First-principles data

## monoclinic Li$_{4}$SnSiO$_{6}$ (C2)
r2SCAN results
nearest neighbours (Si–O): 1.81 Å
nearest neighbours (Li–O): 1.97 Å
nearest neighbours (Sn–O): 2.05 Å

## rhombohedral CaMgTi$_{2}$O$_{6}$ (R3), neutral Ca vacancy (V$_{Ca}$), calculated in a cell of 40 atoms
HLE17 results
net spin moment of the cell: 2 μB
largest spin moment on one atom: 0.528 μB